DFT results

Calculations on MoCrIr2 (space group Pmm2) with DFT (r2SCAN) yield a modulus of rigidity (G) of 158 GPa, an E of 399 GPa, a Poisson's ratio of 0.26, a density ρ of 15.6 g/cm³, a bulk modulus (K) of 281 GPa and a universal anisotropy factor A_U of 0.16.